First-principles data

compound; symmetry; system; theory; remark; result
molybdenum manganese boride MoMn3B4; Pm, No. 6; (210) face; r²SCAN; -; surface energy 2.52 J/m²
Rb2Ni(H2P2O7)2·2H2O; P-1; -; r²SCAN+U; -; Curie Weiss temperature -0.34 K
Mg3Pd4Zn; I4/mmm; -; r²SCAN; -; "unscreened plasma energy of free electrons 7.11 eV; least unscreened plasma energy over polarisations 5.60 eV; lowest plasmon 14.84 eV; plasmonic quality −ε1/ε2 at 633 nm 0.97; sunlight absorbed by an opaque piece 27 %; daylight through a 10 nm film 41 %"
RuMn2C6P6; P-31m, No. 162; -; r²SCAN; not the ground state; formation energy 0.92 eV per atom
scandium nickel aluminum germanide Sc3NiAl3Ge2; P-62m, No. 189; -; r²SCAN; -; bulk modulus 108 GPa
tantalum aluminum silicide Ta6AlSi; Pm-3, No. 200; -; r²SCAN; -; bulk modulus 195 GPa
ordered Ba0.5Ca0.5Zn2; Immm, No. 71; -; r²SCAN; -; volume 24.9 Å³ per atom
NaScO2; P63/mmc; -; PBEsol; -; "lowest optical phonon at the zone centre (negative if imaginary) 68.79 cm⁻¹; mean lattice thermal conductivity at 300 K 11.03 W/(m K); lattice thermal conductivity across the c axis at 300 K 13.58 W/(m K); lattice thermal conductivity along the c axis at 300 K 5.912 W/(m K); mean lattice thermal conductivity at 300 K with a single isotope of each element 11.03 W/(m K)"
AgAuO3; Cc; -; PBEsol; -; volume 12.8 Å³ per atom
ordered ZrSb0.25As0.5P0.25; P-6m2, No. 187; -; r²SCAN; -; "mean Bader basin volume (Zr) 14.7 Å³; mean Bader basin volume (Sb) 31.7 Å³; mean Bader basin volume (As) 25.8 Å³; mean Bader basin volume (P) 25.9 Å³"
intermetallic La2Zn3; Cmcm, No. 63; -; r²SCAN; -; "states at the Fermi level per eV per atom of its element (La 5d) 1.43; states at the Fermi level per eV per atom of its element (La 4f) 0.15; states at the Fermi level per eV per atom of its element (Zn 3d) 0.012"
strontium calcium molybdenum nitride Sr2CaMoN4; Pmn2_1, No. 31; -; r²SCAN; -; highest polar longitudinal frequency 861 cm-1
ordered ZnS0.5Se0.5; P-4m2, No. 115; -; PBEsol; -; volume 20.8 Å³ per atom
Fe3Mn2; I4/mmm; -; PBEsol+SOC; -; magnetic moment 1.62 μB per atom
lutetium oxysulfide (Lu2O2S); P-3m1, No. 164; holes; r²SCAN with spin–orbit coupling; -; "Seebeck coefficient at 900 K (doping 1e+18 per cm³) 728 μV/K; Seebeck coefficient at 900 K (doping 1e+19 per cm³) 530 μV/K; Seebeck coefficient at 900 K (doping 1e+20 per cm³) 333 μV/K; Seebeck coefficient at 900 K (doping 1e+21 per cm³) 143 μV/K"
Na6HgF8; Fm-3m; -; r²SCAN; -; "nearest neighbours (Hg–F) 2.28 Å; nearest neighbours (Na–F) 2.34 Å"
β-silicon nitride; -; Al–Al complex (Al(Si)–Al(Si)); HSE06; -; "net spin moment (charge 0) 0 μB; net spin moment (charge -1) 1 μB; net spin moment (charge -2) 0 μB"
hafnium oxide (HfO2); Pbcn, No. 60; -; a calculation of effective masses (r²SCAN on HSE06's structure, without spin-orbit coupling); -; "mean hole mass 3.08 mₑ; hole mass in the lightest direction 2.41 mₑ; hole mass in the heaviest direction 3.81 mₑ; density-of-states mass of the holes 7.51 mₑ; holes' distance to the next band at their edge 0.01 eV; holes' least distance to the next band, among the states near their edge 0.00 eV"
lithium strontium lanthanum sulfide LiSrLaS3; Pnma, No. 62; -; r²SCAN; -; "energy above hull 0.0 meV/atom; cohesive energy 4.95 eV/atom; density 3.98 g/cm³"
PtSrH2Cl8; P-1, No. 2; -; r²SCAN+rVV10; -; "field gradient Vzz (Sr) -6.39 ×10²¹ V/m²; field gradient's asymmetry (Sr) 0.38; quadrupole coupling size (Sr) 47.1 MHz; highest NQR line (Sr) 7.76 MHz; field gradient Vzz (H) 1.34 ×10²¹ V/m²; field gradient's asymmetry (H) 0.08"
Ti12NiGa3; Pmmm; -; r²SCAN; -; "mean Bader charge (Ti) 0.62 e; mean Bader charge (Ni) -2.10 e; mean Bader charge (Ga) -1.78 e"
lanthanum magnesium palladium phosphide LaMgPd5P2; P4/mmm, No. 123; -; r²SCAN; -; "interband ε2 (3 eV) 10; interband ε2 (5 eV) 6.2"
diindium pentatelluride (In2Te5); C2/m, No. 12; -; r²SCAN with spin–orbit coupling; The undoped crystal's own electrons and holes change the coefficient by 10 μV/K or more up to 10¹⁹ per cm³ at 900 K, and the second set's often at heavier doping and lower temperature too. Those values hang on the gap, and on giving electrons and holes the same relaxation time. r2SCAN usually makes a gap too narrow; "undoped conductivity over relaxation time (600 K) 0.0023 ×10¹⁸ per Ω m s; undoped conductivity over relaxation time (900 K) 0.064 ×10¹⁸ per Ω m s"
ZnBaTe2O7; Ama2, No. 40; -; r²SCAN; signs depend on the cell's orientation; "ions' part of the Pockels coefficient (r23) 0.93 pm/V; ions' part of the Pockels coefficient (r13) 0.84 pm/V; ions' part of the Pockels coefficient (r51) 0.14 pm/V; ions' part of the Pockels coefficient (r42) 0.21 pm/V; ions' part of the Pockels coefficient (r33) 1.54 pm/V"
thallium copper manganese chloride TlCuMn2Cl8; P-3, No. 147; -; r²SCAN+U+rVV10; -; magnetisation 0.33 T
NpKPo2; R-3m, No. 166; -; r²SCAN+rVV10; Three compounds that might be among its lowest competing phases, Np5Po3 (structure by analogy, space group P6_3/mcm, with 16 atoms in its primitive cell), Np3Po4 (structure by analogy, space group I-43d, with 14 atoms in its primitive cell) and Np2Po3 (structure by analogy, space group I-42d, with 40 atoms in its primitive cell), went uncalculated, so the energy above the hull may be too low; energy above hull 0.0 meV/atom
zinc orthostannate (Zn2SnO4); C2/m, No. 12; -; r²SCAN+rVV10; -; volume 12.1 Å³ per atom
Ba2Pd4In3Ga; P-4m2; -; r²SCAN; -; "reflectance (450 nm) 43 %; reflectance (550 nm) 67 %; reflectance (633 nm) 69 %; reflectance (650 nm) 68 %"
Sr8ZnAg; Cmmm; -; r²SCAN; -; mean distance from Ag to its 8 nearest neighbours 3.412 Å
intermetallic Ca3MgAu2; Immm, No. 71; -; r²SCAN; -; bulk modulus 43 GPa
copper indium germanide Cu6InGe; P-6m2, No. 187; -; r²SCAN+rVV10; -; "density 9.11 g/cm³; energy above competing phases 33 meV/atom; cohesive energy 3.92 eV/atom; states at Fermi level 0.29 per eV per atom"
CdScS2; R-3m; -; LDA; -; formation energy -1.33 eV per atom